DFT results

| crystal | space group | system | method | WF [eV] |
|---|---|---|---|---|
| Ta2TiSiC4 | #156 | (11-20) surface plane, slab thickness = 6.5 Å | r2SCAN+SOC | 3.8 |
| intermetallic Hf5AlPb2 | - | (101) thin film, ca. 7 Å thick, outermost lead exchanged for tin | DFT-HSE06 | 3.6 |
| La2Te (lanthanum telluride) | #139 | (103) surface plane, terminated by Te over La | r2SCAN+rVV10 | 3.5 |
| Sr2DyCu2GaO7 | Ima2 | (411) surface, ending in O over O (out of Cu2O5) and Sr | DFT-r2SCAN | 4.4 |
| Mn2RuSi (manganese ruthenium silicide) | #216 | (110) surface plane, terminated by Mn2RuSi over Mn2RuSi | DFT-r2SCAN | 4.5 |
| intermetallic Mg2YGa4 | #15 | (001) surface plane, slab thickness = 8.7 Å | DFT (LDA) | 4.1 |
| MnAl3 | I4/mmm | (101) surface, ending in Al over Mn | DFT-r2SCAN | 4.5 |
| Heusler ScPd2Pb | - | (100) surface plane, terminated by ScPb over 2 Pd | DFT-r2SCAN | 3.5 |